Calculated properties

Compound & Symmetry & Method & Result \\
\hline
Au7InGe2 & I4/mmm & r2SCAN & energy above the convex hull 86 meV/atom; cohesive energy Ec 3.38 eV/atom; density of states at the Fermi level 0.35 per eV per atom; γ_bare 8.4 mJ/(mol K²); theoretical density 14.32 g/cc; energy of formation including the spin-orbit interaction 0.032 eV/atom \\
monoclinic NiCo₂Se₄ & - & r2SCAN & energy above the convex hull 53 meV/atom; cohesive energy Ec 3.77 eV/atom; density of states at the Fermi level 0.33 per eV per atom; γ_bare 5.46 mJ/(mol K²); theoretical density 7.00 g/cc \\
W₃Mo₅ & Pmm2, no. 25 & r2SCAN & energy above the convex hull 7 meV/atom; cohesive energy Ec 6.51 eV/atom; density of states at the Fermi level 0.51 per eV per atom; γ_bare 9.60 mJ/(mol K²); theoretical density 13.6 g/cc; energy of formation including the spin-orbit interaction 0.008 eV/atom \\
SrLa₂InO & P4/mmm, no. 123 & r2SCAN+rVV10 & energy above the convex hull 20 meV/atom; cohesive energy Ec 4.74 eV/atom; density of states at the Fermi level 0.42 per eV per atom; γ_bare 5.00 mJ/(mol K²); theoretical density 6.25 g/cc \\
MnCoCuGe₂ & Pmma, no. 51 & r2SCAN & energy above the convex hull 60 meV/atom; cohesive energy Ec 4.01 eV/atom; density of states at the Fermi level 0.39 per eV per atom; γ_bare 4.65 mJ/(mol K²); theoretical density 7.94 g/cc \\
Y2NiRh4As3 & P-4m2 & r2SCAN & energy above the convex hull 53 meV/atom; cohesive energy Ec 5.22 eV/atom; density of states at the Fermi level 0.50 per eV per atom; γ_bare 11.9 mJ/(mol K²); theoretical density 8.51 g/cc \\
Ti₃In & Pm-3m, no. 221 & r2SCAN & energy above the convex hull 0.0 meV/atom; cohesive energy Ec 4.31 eV/atom; density of states at the Fermi level 0.58 per eV per atom; γ_bare 5.44 mJ/(mol K²); theoretical density 5.74 g/cc \\
YSb2 & Pnma & r2SCAN+rVV10 & energy above the convex hull 59 meV/atom; cohesive energy Ec 4.19 eV/atom; density of states at the Fermi level 0.55 per eV per atom; γ_bare 3.87 mJ/(mol K²); theoretical density 6.74 g/cc; energy of formation including the spin-orbit interaction -0.880 eV/atom \\
Pd₄Pt₁₅Ag & P4/mmm, no. 123 & r2SCAN & energy above the convex hull 11 meV/atom; cohesive energy Ec 5.25 eV/atom; density of states at the Fermi level 1.60 per eV per atom; γ_bare 75.6 mJ/(mol K²); theoretical density 18.84 g/cc; energy of formation including the spin-orbit interaction -0.023 eV/atom \\
MnNbTe₅ & Cmcm, no. 63 & r2SCAN+rVV10 & energy above the convex hull 30 meV/atom; cohesive energy Ec 3.66 eV/atom; density of states at the Fermi level 0.22 per eV per atom; γ_bare 3.64 mJ/(mol K²); theoretical density 6.68 g/cc; energy of formation including the spin-orbit interaction -0.405 eV/atom \\
FeHf₅Te₃ & Pnma, no. 62 & r2SCAN & energy above the convex hull 32 meV/atom; cohesive energy Ec 5.40 eV/atom; density of states at the Fermi level 0.51 per eV per atom; γ_bare 10.80 mJ/(mol K²); theoretical density 9.96 g/cc; energy of formation including the spin-orbit interaction -0.591 eV/atom \\
YRu₄B₄ & I4₁/acd, no. 142 & r2SCAN & energy above the convex hull 0.0 meV/atom; cohesive energy Ec 6.54 eV/atom; density of states at the Fermi level 0.77 per eV per atom; γ_bare 16.29 mJ/(mol K²); theoretical density 8.57 g/cc \\